Computed values

TiV2O7 (Pa-3, no. 205) / r2SCAN, harmonic / ratio of the lowest phonon gap's upper edge to its lower (1 if there is no gap) by r2SCAN: 1.07 / zero-point energy by r2SCAN: 73.4 meV per atom / vibrational entropy at 298 K by r2SCAN: 205 J/(mol K)
ordered Zr0.5Ti0.5Au4 (P4/m, no. 83) / PBEsol+DMFT / electronic heat capacity coefficient γ: 6.050 mJ/(mol K²)